1. TiTaRhIr in I-4m2: r2SCAN interband ε$_2$ at 0.5 eV 59, interband ε$_2$ at 0.75 eV 26, interband ε$_2$ at 1 eV 17, interband ε$_2$ at 1.25 eV 17, interband ε$_2$ at 1.5 eV 17, interband ε$_2$ at 2 eV 24
2. TiCrB in No. 12: r2SCAN interband ε$_2$ at 0.5 eV 57, interband ε$_2$ at 0.75 eV 34, interband ε$_2$ at 1 eV 34, interband ε$_2$ at 1.25 eV 29, interband ε$_2$ at 1.5 eV 26, interband ε$_2$ at 2 eV 26
3. La$_3$Ni$_7$Cu$_2$ in No. 166: r2SCAN interband ε$_2$ at 0.5 eV 65, interband ε$_2$ at 0.75 eV 46, interband ε$_2$ at 1 eV 47, interband ε$_2$ at 1.25 eV 42, interband ε$_2$ at 1.5 eV 33, interband ε$_2$ at 2 eV 23
4. Ca$_3$Au$_4$In$_2$Ga$_2$ in No. 164: r2SCAN interband ε$_2$ at 3 eV 11, interband ε$_2$ at 5 eV 5.7
5. Y$_3$Pt$_2$ in No. 127: r2SCAN interband ε$_2$ at 0.5 eV 78, interband ε$_2$ at 0.75 eV 68, interband ε$_2$ at 1 eV 47, interband ε$_2$ at 1.25 eV 27, interband ε$_2$ at 1.5 eV 27, interband ε$_2$ at 2 eV 15
6. TaMoB$_2$ in No. 38: r2SCAN interband ε$_2$ at 0.5 eV 33, interband ε$_2$ at 0.75 eV 35, interband ε$_2$ at 1 eV 32, interband ε$_2$ at 1.25 eV 26, interband ε$_2$ at 1.5 eV 27, interband ε$_2$ at 2 eV 17
7. Th3P4-type U$_3$Sb$_4$: r2SCAN+rVV10 interband ε$_2$ at 0.5 eV 39, interband ε$_2$ at 0.75 eV 29, interband ε$_2$ at 1 eV 26, interband ε$_2$ at 1.25 eV 21, interband ε$_2$ at 1.5 eV 20, interband ε$_2$ at 2 eV 20
8. YMgPt$_4$Si$_2$ in No. 38: r2SCAN interband ε$_2$ at 3 eV 13, interband ε$_2$ at 5 eV 8.0
9. CsBiN in No. 12: r2SCAN+rVV10 interband ε$_2$ at 3 eV 7.0, interband ε$_2$ at 5 eV 4.6
10. alpha-HfSb$_2$: r2SCAN interband ε$_2$ at 3 eV 20, interband ε$_2$ at 5 eV 12
11. PdPtAg in No. 156: r2SCAN interband ε$_2$ at 3 eV 10, interband ε$_2$ at 5 eV 4.8
12. ErZn$_3$ in No. 62: r2SCAN interband ε$_2$ at 0.5 eV 65, interband ε$_2$ at 0.75 eV 40, interband ε$_2$ at 1 eV 40, interband ε$_2$ at 1.25 eV 31, interband ε$_2$ at 1.5 eV 31, interband ε$_2$ at 2 eV 20